tetragonal zinc selenide (P42/mnm, #136) by LAK => cell volume 199.8 Å³, number of atoms in the cell 8
monoclinic La4RuSn (C2/c, #15) by r2SCAN => unit cell volume 760.3 Å³, number of formula units Z 4, volume per atom 31.68 Å³
YTeBr (Pmmn) by r²SCAN+rVV10 => unit cell volume 208.6 Å³, number of atoms in the cell 6, volume per atom 34.76 Å³
hexagonal HfSn3S8 (P63mc, #186) by HSE06+D3 => cell volume 524.2 Å³, number of atoms in the cell 24
HfTa5Sn2 (P-4m2) by mBEEF => cell volume V (Z = 1) 146.9 Å³, volume per atom 18.36 Å³
monoclinic ZrTiS4 (P21, #4) by PBE => conventional cell volume 233.4 Å³, number of formula units Z 2, volume per atom 19.45 Å³
monoclinic Al3Ga3As4Bi2 (Cm, #8) by PET-OMAD-S+D3(BJ) (machine-learned potential) => conventional cell volume 590.3 Å³, number of formula units Z 2, volume per atom 24.59 Å³
tetragonal TiMo2 (I4/mmm, #139) by PBEsol => unit cell volume 91.94 Å³, number of formula units Z 2